When CoAsS [Pmn2₁, No. 31] is calculated with DFT-r2SCAN, the DOS-weighted average phonon frequency ωav is 267 cm^-1, the Debye characteristic temperature from the first moment of the phonon spectrum is 511 K, the largest phonon band gap is 0 cm^-1, the ZPVE is 49.6 meV per atom and the specific heat at constant volume at 298 K is 0.390 kJ/(kg K).
We ran DFT-r2SCAN on MgCoRhGa [F4̄3m, No. 216] and found that its shear modulus is 79.7 GPa, its modulus of elasticity is 200 GPa, its Poisson's ratio is 0.26, its calculated density is 7.90 g/cm³, its B is 137 GPa and its universal elastic anisotropy (AU) is 0.40.